trigonal Zr2HfSe6 (P-31m), P-31m site ordering, fraction of unlike pairs = 33% / PET-OMat-S+D3(BJ) (machine-learned potential) / energy difference ΔE with respect to the P-31m arrangement having 67% dissimilar-atom pairs -0.134 meV atom⁻¹